Formula	Symmetry	Case	Theory	Remark	Result
Cu₂ScGaO₄	P3̄m1	hole transport	HSE06 + spin-orbit coupling	-	Seebeck coefficient S at T = 900 K and doping concentration 1e+18 cm⁻³ 874 uV/K; Seebeck coefficient S at T = 900 K and doping concentration 1e+19 cm⁻³ 676 uV/K; Seebeck coefficient S at T = 900 K and doping concentration 1e+20 cm⁻³ 477 uV/K; Seebeck coefficient S at T = 900 K and doping concentration 1e+21 cm⁻³ 277 uV/K
Sc5Pd4Ag	P4/mmm	-	r²SCAN	-	imaginary part of the interband dielectric function at 3 eV 5.1; imaginary part of the interband dielectric function at 5 eV 12
La₅Au₃Al₁₇	I4mm	-	r²SCAN	-	worst-axis ρ0λ 65.6 ×10⁻¹⁶ Ω m²
ZrTi₂Sn₂S₁₀	C2/m	freestanding sheet, thickness 1 layer	r²SCAN+D3(BJ)	-	cleaving energy 0.33 J/m2
Zr5AlSn3	P63/mcm	-	r²SCAN	-	phonon energy at 50% accumulation of the 77 K electrical resistivity 11 meV
InGaO3	R-3	(0001) surface, ending in Ga over 3 O	r²SCAN	-	Δz of surface Ga (positive away from the slab center) -0.78 Å
Zr2CO	C2/c	-	isotropic Eliashberg theory in r²SCAN	-	r2SCAN-based critical temperature within the isotropic Migdal–Eliashberg formalism 2.6 K
Ag₃ReCl₂F₆	C2/m	-	r²SCAN	-	hole effective mass along a 2.2 m_e; b-axis hole effective mass 2.9 m_e
Be₂Si₂P₃Sb	C2	using the Be₂Si₂P₃As cell parameters	GGA-PBEsol	-	bulk modulus B 110 GPa
KNbO₃ (potassium metaniobate)	Amm2	substitutional Ba on the K site, on 1 of 6 sublattice sites	PET-OMat-S (machine-learned potential)	-	substitutional energy -1.97 eV
Cs₂CdI₂Cl₂	I4/mmm	-	r²SCAN+rVV10 shifted to the HSE06 gap	-	n(E ⊥ c) at 589 nm 1.86; c-axis refractive index at 589 nm 1.96
wurtsalt ZnZrN₂	-	missing N atom, 1c site (2/3, 1/3, 0.19)	HSE	further charges may be stable	E(+3/+2) - E_VBM 0.69 eV; E_CBM - E(+3/+2) 2.52 eV; E(+2/+1) - E_VBM 0.83 eV; E_CBM - E(+2/+1) 2.38 eV; E(+1/0) - E_VBM 2.61 eV; E_CBM - E(+1/0) 0.59 eV
Cu6AlSi	P4/mmm	-	r²SCAN	-	avg. Bader vol. (Cu) 12.4 Å³; avg. Bader vol. (Al) 7.1 Å³; avg. Bader vol. (Si) 13.3 Å³
Cd4TeS3	R3m	-	r²SCAN + spin-orbit coupling	The undoped crystal's own electrons and holes change the coefficient by 10 μV/K or more up to 10¹⁹ per cm³ at 300 K, up to 10¹⁹ at 600 K and up to 10²⁰ at 900 K, and the second set's often at heavier doping and lower temperature too. Those values, of which some even have their sign reversed, hang on the gap, and on giving electrons and holes the same relaxation time. r2SCAN usually makes a gap too narrow. HSE06 gives these bands a gap of 0.37 eV	relaxation-time-normalized electrical conductivity of the undoped crystal parallel to the a axis at room temperature 0.59 ×10¹⁸ per Ω m s; relaxation-time-normalized electrical conductivity of the undoped crystal parallel to the a axis at 600 K 1.7 ×10¹⁸ per Ω m s; relaxation-time-normalized electrical conductivity of the undoped crystal parallel to the a axis at 900 K 3.0 ×10¹⁸ per Ω m s; intrinsic c-axis conductivity normalised by the relaxation time τ at room temperature 0.29 ×10¹⁸ per Ω m s; intrinsic c-axis conductivity normalised by the relaxation time τ at 600 K 0.96 ×10¹⁸ per Ω m s; intrinsic c-axis conductivity normalised by the relaxation time τ at 900 K 1.8 ×10¹⁸ per Ω m s
CsSbSe₂	C2/c	substitutional Sn on the Sb site	r²SCAN, against HSE06's band edges	-	trap depth of the deepest defect level, relative to the nearest band edge 1.13 eV; acceptor ionization energy 1.18 eV
Zr2Ni6Zn	P-3m1	-	r²SCAN	-	reflectance at 450 nm 56 %; reflectance at 550 nm 63 %; reflectance at 633 nm 61 %; reflectance at 650 nm 62 %